DFT results

r2SCAN+U gives AlTiO2(BO3) in #14 a cell volume per atom of 9 A^3/atom.

PET-MAD-S 1.6 (machine-learned potential) predicts that K4GaBr5 in #79 (+2% (001) biaxial strain) has a cell volume per atom of 37 A^3/atom.

DFT-HSE06 predicts that niobium diphosphide in #12 has a cell volume per atom of 16 A^3/atom.

DFT-r2SCAN predicts that Cs2CaH2F2 in #139 (at a pressure of 1 GPa) has a cell volume per atom of 22 A^3/atom.

r2SCAN+rVV10 predicts that HgP2 in #12 has a cell volume per atom of 21 A^3/atom.

DFT-PBEsol gives BaSrAl2Ga2O8 in #147 a cell volume per atom of 14 A^3/atom.

DFT-r2SCAN predicts that Ba2Au4InGa3 in P-4m2 has a cell volume per atom of 24 A^3/atom.

DFT-r2SCAN gives ZnCdAl2As2O2 in #4 a cell volume per atom of 18 A^3/atom.